DFT results

[PET-OMat-S (machine-learned potential)] Au4In3Sn3 (P2/c): cell volume V (Z = 2) = 497.3 Å³, volume per atom = 24.86 Å³
[r2SCAN+rVV10] CaBi₂SiO₆ (#14): cell volume V (Z = 4) = 567.6 Å³, volume per atom = 14.19 Å³
[rev-vdW-DF2] Mo₂O₂ICl₇ (#1): cell volume V (12 atoms) = 288.6 Å³
[PBE+D3(BJ)] tetradymite-type Sb₂SeTe₂ (#166): cell volume V (hexagonal axes) = 445.2 Å³, number of formula units Z = 3
[r2SCAN] ZrIrAl₅ (#123): cell volume V = 118.9 Å³, number of formula units Z = 1
[r2SCAN+U] AgCo(SO₄)₂ (#2): cell volume V (12 atoms) = 139.7 Å³
[GFN1-xTB (tight binding)] Si₄Ge₃C (#215): cell volume V (Z = 1) = 155.9 Å³
[r2SCAN+rVV10] Ba₂AgP (#225): cell volume V = 486.7 Å³, number of formula units Z = 4, volume per atom = 30.42 Å³